Computed values

| compound | symmetry | method | result | experimental value |
|---|---|---|---|---|
| film of cubic BP(110) on cubic PtP2(110) | - | r²SCAN+rVV10 with HSE06 band edges | valence band offset ΔEv (positive if lower in PtP2) -0.04 eV; conduction band offset ΔEc (positive if lower in PtP2) 0.15 eV | - |
| Y12Co6Pd | Im-3, cubic | r²SCAN with spin–orbit coupling | local orbital moment on Y for spin quantisation along the a axis -0.004 μB; local orbital moment on Co for spin quantisation along the a axis 0.038 μB; local orbital moment on Pd for spin quantisation along the a axis -0.005 μB | - |
| SmAu2In | Fm-3m, cubic | r2SCAN | shortest Au–In distance 3.04 Å; shortest Sm–Au distance 3.04 Å | - |
| ThSi2-type BaGe2 | - | PBEsol | lattice constant a 4.725 Å; c lattice constant 14.592 Å | a = 4.755, c = 14.73 Å (alpha-ThSi2 type, high-pressure phase, X-ray diffraction) |